When TlPb2BiTe4 in C2/m is calculated with derived from perturbation theory for the dielectric response (r2SCAN), the largest principal refractive index is 4.97 and the mean Born charge of Bi is 7.59 e.